rhombohedral IrCsSe2 (R3m, #160) | HSE | calculated band gap 2.0 eV
orthorhombic ordered Mg0.5Cd0.5O (Pna2_1, #33) | r²SCANh | calculated band gap 2.7 eV